According to PET-OMat-S (machine-learned potential), Ir3 Ni5 (space group Cmm2) has a cell volume (16 atoms) of 197.3 Å³.